First-principles data

Compound  Symmetry  Case  Method  Remark  Result
Tm3Cu4Si4  Immm, orthorhombic  -  r2SCAN  -  atomic volume 16.1 Å³/atom
Ca2TaMoO6  P2_1/c, monoclinic  -  r2SCAN+U  -  formation energy -3.10 eV per atom
CdZn3Se4  Amm2, orthorhombic  H interstitial (H_i)  HSE06  -  E(+/-) - E_VBM 1.52 eV; E_CBM - E(+/-) 0.51 eV
neodymium orthoantimonate  P2_1/c, monoclinic  -  r2SCAN  -  bulk modulus B_0 157 GPa
CdZn3O4  P-4m2, tetragonal  -  PBEsol  -  formation energy -1.33 eV per atom
Ba2TeSe  R3m, rhombohedral  -  r2SCAN+rVV10 shifted to the HSE06 gap  -  photon energy at which the direct absorption coefficient reaches 1 μm⁻¹ 2.97 eV; calculated absorption onset relative to the band gap 0.29 eV; photon energy at which the direct absorption coefficient reaches 10 μm⁻¹ 3.16 eV; α at 589 nm (direct transitions only) 0.00 per μm; limiting efficiency of a 0.5-micrometre-thick solar cell based on the direct absorption spectrum 4.3 %
Mg2GaSbN4  Pmn21  Ga vacancy  r2SCAN with HSE06 band edges  further charges may be stable  E(+/-) - E_VBM 1.87 eV; E_CBM - E(+/-) 0.77 eV
molybdenite (molybdenum(IV) sulfide)  P6_3/mmc, hexagonal  Ba on the Mo site (Ba_Mo), under the most favorable growth conditions for the defect  r2SCAN+rVV10 with HSE06 band edges  further charges may be stable  formation energy in the +1 charge state with the Fermi level at the valence band maximum 8.00 eV; formation energy in the 0 charge state with the Fermi level at the valence band maximum 8.08 eV; formation energy in the -1 charge state with the Fermi level at the valence band maximum 8.44 eV; formation energy in the -2 charge state with the Fermi level at the valence band maximum 9.64 eV
LiTlO2  I41/amd  (100) surface, against: TiO2  r2SCAN+rVV10  about 0.5 eV more on a face of like energy  surface semilocal ionization energy 5.31 eV; surface semilocal EA 4.69 eV
CaMg2Au4Zn  R-3m, rhombohedral  -  r2SCAN  -  wavelength at the reflectance minimum 540 nm; R_min at the reflectivity dip 66 %
calcite-type magnesium carbonate  -  Tm on the Mg site (Tm_Mg)  HSE06  4f levels left out  E(+/0) - E_VBM 5.86 eV; donor ionization energy (+/0) 1.30 eV; acceptor ionization energy (0/-) 6.00 eV; E_CBM - E(0/-) 1.16 eV
Ba3S4I2  C2/c, monoclinic  H interstitial (H_i), under the most favorable growth conditions for the defect  r2SCAN+rVV10 with HSE06 band edges  -  formation energy for E_F in the middle of the band gap 0.95 eV
scandium oxide bromide  Pmmn, orthorhombic  isolated sheet, 1-layer slab  r2SCAN+D3(BJ)  -  hole conductivity effective mass (directional harmonic mean) 1.116 mₑ
La3Au2N  Cmcm, orthorhombic  -  r2SCAN  -  elastic stiffness constant C44 4.1 GPa; elastic stiffness constant C55 19.0 GPa; elastic stiffness constant C66 23.0 GPa
MnCoRh2  P4/mmm, tetragonal  -  r2SCAN  -  magnetic moment at the Mn site 3.89 Bohr magnetons; magnetic moment at the Co site 2.41 Bohr magnetons; magnetic moment at the Rh site 0.98 Bohr magnetons
YHf2Al4  I4/mmm, tetragonal  (001)-plane biaxial strain: -1.6%  r2SCAN  doubtful: the average over energy may be far from the value at the Fermi level itself, and can even change the other way  electronic density of states near the Fermi level (within about 0.2 eV) 0.692 states/eV per atom
Ba3BiP  Pnma  -  HSE06  -  high-frequency dielectric constant 7.65; refractive index (RI) 2.76; birefringence 0.085; R (below E_g) 0.220; electronic polarizability 35.5 Å³ per formula unit
Mn2Rh6B  Fm-3m, cubic  -  r2SCAN  -  colour parameter L* 82; CIELAB a* 2; CIE b* 3; C* (CIELAB color) 3
Ba3Bi2  R-3  on the lattice of Sr3Bi2  HSE06  -  calculated E_g 0.25 eV
MnH2Cl4  C2/m, monoclinic  -  r2SCAN+U+rVV10  -  electric field gradient V_zz at Mn 3.62 ×10²¹ V/m²; Mn-site field-gradient asymmetry parameter 0.37; size of the Mn NMR quadrupolar coupling C_Q 28.9 MHz; Mn NQR frequency ν_NQR (highest line) 8.45 MHz; electric field gradient V_zz at H 1.81 ×10²¹ V/m²; H-site field-gradient asymmetry parameter 0.03
MoOs3  Pmmn  -0.75% biaxial strain in the (100) plane  r2SCAN  -  electronic density of states near the Fermi level (within about 0.2 eV) 0.755 states/eV per atom; strain energy E_s 4.034 meV/atom; mean in-plane stress σ_∥ (positive = tensile) -6.098 GPa
cubic GaAs(110) with a tetragonal ZnIn2Se4(100) overlayer  -  -  r2SCAN+rVV10  -  work of separation W_sep 0.523 J/m^2; minimum interfacial distance 2.36 Å; interface dipole 0.929 eV
Mn3Ni12Ge  P4/mmm, tetragonal  -  r2SCAN + spin-orbit coupling  -  μ₀M_spin 1.14 T
YScB2N4  R-3m, rhombohedral  -  r2SCAN  -  atomic volume 12.9 Å³/atom
NaFeO6Br  P312, trigonal  -  SCAN  doubtful  average electron effective mass 3.73 mₑ
LaAlN2  P2_1/c, monoclinic  -  HSEsol  without LO-TO splitting  top zone-centre optical mode 833 cm-1
Ba2In2Sn2As  C2/m  -  r2SCAN  -  unscreened plasma frequency 3.18 eV; v_F,rms 7.60 ×10⁵ m/s; resistivity–mean free path product (ρλ) 39.2 ×10⁻¹⁶ Ω m²; minimum plasma frequency 0.94 eV; largest principal plasma frequency 3.89 eV; figure of merit ρλ along the optimal transport axis 26.7 ×10⁻¹⁶ Ω m²
sulphur(041) surface  C2/c, monoclinic  -  r2SCAN+D4  perhaps lowered by a distortion  E_surf 0.04 J/m^2
Ca5Sn3Br16  Cm, monoclinic  -  r2SCAN+rVV10  -  Ca–Br nearest-neighbor distance 2.86 Å; Sn–Br nearest-neighbor distance 2.94 Å
CaGd2O4  Pnma  at 300 K  r2SCAN  -  median heat-carrier speed in the most thermally conductive direction 1.9 km s⁻¹; median τ_ph (heat carriers, highest-κ direction) 2.1 ps
CoNi5Al2  I4/mmm, tetragonal  -  PBEsol  -  formation energy -0.39 eV per atom
orthorhombic SiP  Cmc21  at 300 K  r2SCAN+rVV10  -  median mean free path of heat carriers 210 nm; median group velocity of heat-carrying phonons 3.6 km s⁻¹; median phonon lifetime (heat-carrying modes) 40 ps